DFT results

NbTe2 (niobium ditelluride) (R-3m, rhombohedral) by r²SCAN+rVV10 → cell volume (hexagonal axes) 248.8 Å³, number of atoms in the cell 9
Pd2GeSi (P4mm, tetragonal) by GGA-PBE → cell volume V 62.12 Å³, number of atoms in the cell 4
MgCr4S8 (R3m) by r²SCAN → cell volume (hexagonal axes) 714.1 Å³, number of formula units Z 3
ZrTi3S8 (R-3m, rhombohedral) by GFN1-xTB (tight binding) → volume of the conventional unit cell (hexagonal axes) 708.1 Å³, number of formula units Z 3
LaCo2Al (R-3m) by mBEEF → volume of the unit cell (hexagonal axes) 232.9 Å³, number of formula units Z 3
La2CoAlO6 (R-3, rhombohedral) by r²SCAN → unit cell volume (hexagonal axes, Z = 3) 327.3 Å³
Ta5WCo4 (P4/mmm) by GGA-PBEsol → unit-cell volume (Z = 1) 143.6 Å³
BaSr2SnO (P4/mmm, tetragonal) by GGA-PBEsol → volume of the unit cell 141.1 Å³, number of atoms in the cell 5
PbSnI4 (R-3m, rhombohedral) by LDA → volume of the unit cell (hexagonal axes) 696.9 Å³, number of formula units Z 3, volume per atom 38.72 Å³
Ca8Au3 (R-3m, rhombohedral) by r²SCAN → volume of the conventional unit cell (hexagonal axes, Z = 3) 1187 Å³, volume per atom 35.97 Å³
AgAsSe2 (Cc) by r²SCAN+rVV10 → cell volume (Z = 4) 366.4 Å³
HfW2O8 (hafnium tungstate) (P2/c, monoclinic) by r²SCANh → conventional cell volume 275.2 Å³, number of atoms in the cell 22